Simulation summary

- Sr2Cd17 in R-3m: r2SCAN meta-GGA unit cell volume (hexagonal axes, Z = 3) 1332 Å³
- OsNbO4 in P21212: r2SCAN meta-GGA cell volume 131.8 Å³, number of atoms in the cell 12
- B3P2Sb in Imm2: MS-B86bl volume of the conventional unit cell 163.5 Å³, number of atoms in the cell 12
- In4AsN3 in Pm-3m: HISS unit cell volume (8 atoms) 118.8 Å³
- BaSnS3 in R-3c: DFT-LDA conventional cell volume (hexagonal axes, 30 atoms) 724.6 Å³, volume per atom 24.15 Å³
- AlNbO4 in Pbcn: r2SCAN meta-GGA unit cell volume (Z = 4) 240.7 Å³, volume per atom 10.03 Å³
- C2Br2F4 in P21/c: r2SCAN+rVV10 unit cell volume 274.6 Å³, number of formula units Z 2
- ZrNb2MoB4 in C2/m: r2SCAN meta-GGA cell volume (Z = 2) 199.0 Å³
- Bi2YAlO6 in P4/mmm: CHGNet 0.3.0 (machine-learned potential) unit-cell volume (Z = 1) 137.4 Å³
- Po in Pm-3m: r2SCAN meta-GGA volume of the conventional unit cell (1 atom) 37.15 Å³
- Co3AsTe4 in I-42m: r2SCAN meta-GGA (remark: doubtful: the run may have ended in a false, metastable or unconverged electronic or spin state) conventional cell volume 441.9 Å³, number of formula units Z 2
- NiSbS in P213: r2SCAN+rVV10 unit cell volume 206.3 Å³, number of atoms in the cell 12
- La3Y2Si2O12 in C2/m: SevenNet-0 (machine-learned potential) cell volume V 521.2 Å³, number of formula units Z 2
- B20 NiSi in P213: PET-OMat-S (machine-learned potential) conventional cell volume (Z = 4) 91.42 Å³, volume per atom 11.43 Å³
- NbPd2 in Immm: DFT (PBEsol) cell volume V 91.52 Å³, number of atoms in the cell 6, volume per atom 15.25 Å³
- Ga4NAs2P in P3m1: GFN1-xTB (tight binding) cell volume (Z = 1) 167.0 Å³
- HfS2 in R-3m: SevenNet-l3i5+D3(BJ) (machine-learned potential) unit-cell volume (hexagonal axes, 9 atoms) 198.6 Å³
- ordered ZnS0.5Se0.5 in P3m1: MACE-MPA-0 (machine-learned potential) cell volume V 175.9 Å³, number of atoms in the cell 8
- Sc2SbSe in R-3m: MACE-MPA-0 (machine-learned potential) unit cell volume (hexagonal axes, Z = 3) 275.7 Å³
- LuOCl in Pmmn: r2SCAN meta-GGA volume of the unit cell (Z = 2) 130.8 Å³
- ordered In0.25Ga0.75As0.75Sb0.25 in P3m1: DFT (PBEsol) conventional cell volume 204.5 Å³, number of atoms in the cell 8
- Sn3GeS6Se2 in P1: r2SCAN meta-GGA conventional cell volume (12 atoms) 345.4 Å³, volume per atom 28.79 Å³
- Ca3Zr4As3 in Im-3m: r2SCAN meta-GGA conventional cell volume 990.4 Å³, number of atoms in the cell 40
- ZrV2O6 in Cm: r2SCAN+U cell volume (Z = 2) 203.2 Å³, volume per atom 11.29 Å³